Simulation summary

* tetragonal YAlSn2 (space group P4/mmm, #123): r²SCAN closest Al–Sn contact distance 3.21 Å, closest Y–Sn contact distance 3.21 Å
* Li3CoMn2O6 (space group C2): r²SCAN+U closest Mn–O contact distance 1.89 Å, closest Li–O contact distance 2.01 Å, closest Co–O contact distance 2.06 Å
* monoclinic VP5O15 (space group Pc, #7): r²SCAN+rVV10 closest P–O contact distance 1.46 Å, closest V–O contact distance 1.83 Å
* monoclinic Ca2RhIrO6 (space group C2/m, #12): r²SCAN closest Ir–O contact distance 1.95 Å, closest Rh–O contact distance 2.00 Å, closest Ca–O contact distance 2.31 Å
* rhombohedral K4MnNp3S8 (space group R-3m, #166): r²SCAN+rVV10 closest Mn–S contact distance 2.73 Å, closest Np–S contact distance 2.77 Å, closest K–S contact distance 3.15 Å
* rhombohedral CeDyN2 (space group R-3m, #166): r²SCAN closest Dy–N contact distance 2.47 Å, closest Ce–N contact distance 2.51 Å
* monoclinic Sc8Fe2Pt (space group C2/m, #12): r²SCAN closest Sc–Pt contact distance 2.64 Å, closest Sc–Fe contact distance 2.65 Å
* Ti4BCl6 (space group P-421m): r²SCAN+U closest Ti–B contact distance 2.23 Å, closest Ti–Cl contact distance 2.49 Å
* Mn2F5 (space group C2/c): r²SCAN+U closest Mn–F contact distance 1.94 Å
* monoclinic Sr7Ag2Al6F34 (space group C2/m, #12): r²SCAN closest Al–F contact distance 1.79 Å, closest Ag–F contact distance 2.27 Å, closest Sr–F contact distance 2.41 Å
* tetragonal LaPdPtSb2 (space group P4/nmm, #129): r²SCAN closest Pt–Sb contact distance 2.62 Å, closest Pd–Sb contact distance 2.70 Å, closest La–Pd contact distance 3.44 Å
* cubic Ra2MgNpO6 (space group Fm-3m, #225): r²SCAN closest Np–O contact distance 2.08 Å, closest Mg–O contact distance 2.16 Å, closest Ra–O contact distance 3.00 Å
* Ti2S3 (space group Cc): r²SCAN closest Ti–S contact distance 2.35 Å
* triclinic C17H14BrFO2S (space group P-1, #2): r²SCAN+rVV10 closest C–H contact distance 1.08 Å, closest C–F contact distance 1.36 Å, closest C–O contact distance 1.36 Å, shortest C–C bond length 1.37 Å, closest O–S contact distance 1.50 Å, closest C–Br contact distance 1.91 Å
* rhombohedral Ni3S8 (space group R-3, #148): r²SCAN shortest S–S bond length 2.03 Å, closest Ni–S contact distance 2.36 Å
* Ag3CoPd3O8 (space group C2/m): r²SCAN+U closest Co–O contact distance 1.92 Å, closest Pd–O contact distance 2.02 Å, closest Ag–O contact distance 2.28 Å
* orthorhombic La2AuGaTe5 (space group Cmc21, #36): r²SCAN+rVV10 closest Ga–Te contact distance 2.63 Å, closest Au–Te contact distance 2.66 Å, closest La–Te contact distance 3.21 Å
* tetragonal NiGa4Al (space group I4/mcm, #140): r²SCAN closest Ni–Al contact distance 2.42 Å, closest Ni–Ga contact distance 2.58 Å
* rhombohedral Ca2RuZn3 (space group R-3m, #166): r²SCAN closest Ru–Zn contact distance 2.68 Å, closest Ca–Zn contact distance 3.11 Å
* tetragonal ScZr2Sn (space group P4/mmm, #123): r²SCAN closest Sc–Sn contact distance 3.13 Å, shortest Zr–Zr bond length 3.13 Å
* CsEuS2 (space group R-3m): r²SCAN+rVV10 closest Eu–S contact distance 2.83 Å, closest Cs–S contact distance 3.49 Å
* orthorhombic V2FeRh5 (space group Pbam, #55): r²SCAN closest Fe–Rh contact distance 2.59 Å, closest V–Rh contact distance 2.62 Å
* monoclinic PtAu2Sn4 (space group C2/m, #12): r²SCAN closest Au–Sn contact distance 2.75 Å, closest Pt–Au contact distance 2.77 Å, closest Pt–Sn contact distance 2.80 Å
* monoclinic Rb3TaCl2F6 (space group C2/m, #12): r²SCAN closest Ta–F contact distance 1.91 Å, closest Rb–F contact distance 2.95 Å, closest Rb–Cl contact distance 3.15 Å